Simulation summary

a-Fe–Si–B (76 at.% Fe, 13 at.% Si and 11 at.% B) by r²SCAN (remark: a learned potential made the glass) => ρ 7.008 g/cm^3, mean coordination number (MCN) 12.231, average bond length 2.513 angstrom, energy of formation from the elements -0.033 eV atom⁻¹
GaGeIO6 (space group P312) by evGW0@r2SCAN => computed band gap 3.1 eV
AgSbSn (space group R-3m, no. 166) by GGA-PBEsol => mean atomic volume 25 A^3/atom
Bi2ZnF8 (space group C2/m, no. 12) by r2SCAN shifted to the HSE06 gap => zero-frequency electronic refractive index 1.70, high-frequency relative permittivity 2.90, n(589 nm) 1.73, birefringence Δn at long wavelengths 0.023, Δn at 589 nm 0.022, V-number 43
LiLu2FeO6 (space group R-3, no. 148), 120° spin spiral by GGA-PBEsol => maximum local spin moment 2.283 μB, energy relative to the FM-initialized state -17.19 meV per Fe atom
MnSc2VO6 (space group P1, no. 1) by r2SCAN+U and HSE06 => centre of the most intense infrared absorption band 321 1/cm, IIR of the strongest band 1346 km/mol, combined IR intensity of all vibrational modes 12140 km/mol, highest longitudinal-optic (LO) polar mode frequency 775 1/cm
Sm5Tl3 (space group I4/mcm, no. 140) by r²SCAN => unscreened plasma frequency 1.95 eV, square root of the mean-square Fermi velocity 2.85 ×10⁵ m/s, resistivity–mean free path product (ρλ) 42.6 ×10⁻¹⁶ Ω m², minimum plasma frequency 1.30 eV, max. plasma freq. 2.83 eV, ρλ along the most favorable axis 23.3 ×10⁻¹⁶ Ω m²
In3Ga2Tl2P7 (space group R3m, no. 160) by GGA-PBEsol => shear modulus (VRH average) 33.24 GPa, VRH-averaged elastic modulus E 85.42 GPa, elastic stiffness coefficient c11 115.1 GPa, elastic stiffness coefficient c12 43.12 GPa, elastic stiffness coefficient c13 37.12 GPa, elastic stiffness coefficient c33 130.4 GPa
TaW3Se8 (space group Pmm2) by DFT-LDA => computed band gap 0.0 eV
Na3AuO (space group Pm-3m, no. 221), (001) in-plane biaxial strain of +1% by BEEF-vdW => E_strain 0.662 meV/atom, mean biaxial stress (tension positive) 0.643 GPa
LiTlY2Cl8 (space group P2/m, no. 10) by r2SCAN+rVV10 => average electron effective mass 2.20 m_e
Zn on BeTe(110) by r2SCAN with HSE06 band edges (remark: this method failed a lab check: a barrier's change between two contacts on one III–V crystal; this method failed a lab check: a barrier's change between two nitrides or other such compounds on Si or Ge) => electron barrier height 1.59 eV, hole barrier height 0.814 eV